Calculated properties

With DFT (PBEsol), we obtain for PaO2 in Fm-3m a unit cell volume of 156.8 Å³ and a number of formula units Z of 4.
With MACE-MPA-0 (machine-learned potential), we obtain for SnO2 in I-4 a volume of the conventional unit cell (24 atoms) of 588.2 Å³.
Calculations on t-selenium with DFT (PBE) (remark: doubtful) yield a unit cell volume (3 atoms) of 88.83 Å³ and a volume per atom of 29.61 Å³.
Calculations on trigonal Te in P3121 with DFT-LDA yield a unit cell volume (3 atoms) of 93.21 Å³ and a volume per atom of 31.07 Å³.
With r2SCAN meta-GGA, we obtain for Al2 Be1 Ga4 Mg2 Te12 in C2 a unit-cell volume (Z = 2) of 1320 Å³ and a volume per atom of 31.43 Å³.
Calculations on Re1 S8 Ti2 V1 in Imm2 with rVV10 yield a unit cell volume (Z = 2) of 448.8 Å³.
Calculations on As1 Ga3 Sb2 in Cmc2_1 with DFT (PBEsol) yield a unit cell volume (24 atoms) of 635.0 Å³.
With r2SCAN meta-GGA, we obtain for Ce1 Ni4 Zn1 in P-6m2 a volume of the conventional unit cell of 83.88 Å³ and a number of formula units Z of 1.
Calculations on C1 Mo2 N2 Ta1 in Cm with DFT (PBEsol) yield a cell volume (Z = 2) of 122.9 Å³.
With r2SCAN+U, we obtain for columbite iron(II) niobate a conventional cell volume of 415.8 Å³ and a number of atoms in the cell of 36.
With r2SCAN meta-GGA, we obtain for BaB2Se4 in I4/m a unit cell volume of 337.1 Å³ and a number of atoms in the cell of 14.
Calculations on Mn3 Ni1 O24 P6 Sn2 in P1 with r2SCAN+U yield a volume of the unit cell (36 atoms) of 440.6 Å³.
With PBE+U, we obtain for Mn2 O9 Sr3 Zr1 in P6_3/mmc a unit cell volume of 386.4 Å³, a number of atoms in the cell of 30 and a volume per atom of 12.88 Å³.
With r2SCAN meta-GGA, we obtain for Be1 I12 Sm6 in R-3 a conventional cell volume (hexagonal axes) of 2344 Å³ and a number of formula units Z of 3.
With PET-OMat-S (machine-learned potential), we obtain for V2WPd12 in I4/m a unit cell volume (Z = 2) of 446.6 Å³ and a volume per atom of 14.89 Å³.
Calculations on As1 Cl6 Co1 Rb1 in C2 with r2SCAN+U+rVV10 yield a unit cell volume of 513.7 Å³, a number of formula units Z of 2 and a volume per atom of 28.54 Å³.
Calculations on LuCoBN in P4/nmm with DFT (PBEsol) yield a unit cell volume (8 atoms) of 83.86 Å³ and a volume per atom of 10.48 Å³.
Calculations on Cu1 Ga1 Sn1 in I4mm with DFT (PBE) yield a unit cell volume of 114.9 Å³ and a number of formula units Z of 2.
With DFT (PBEsol), we obtain for Co2Pd2GeSi3 in Pm a unit-cell volume of 105.7 Å³, a number of atoms in the cell of 8 and a volume per atom of 13.21 Å³.
Calculations on Mo1 W3 in P2/m with MACE-MPA-0 (machine-learned potential) yield a unit cell volume of 63.75 Å³ and a number of formula units Z of 1.
Calculations on TiMoSe2Te2 in C2/m with vdW-DF2 yield a cell volume of 658.0 Å³ and a number of formula units Z of 4.
With SevenNet-0 (machine-learned potential), we obtain for Ba6 O8 Sn1 in Fm-3m a cell volume of 1287 Å³, a number of atoms in the cell of 60 and a volume per atom of 21.46 Å³.
Calculations on Al1 Ni1 S4 Sc1 in P2/m with r2SCAN+rVV10 yield a unit cell volume (Z = 4) of 567.8 Å³.
With r2SCAN meta-GGA, we obtain for dicobalt germanide in P4/nmm a volume of the unit cell of 73.51 Å³, a number of atoms in the cell of 6 and a volume per atom of 12.25 Å³.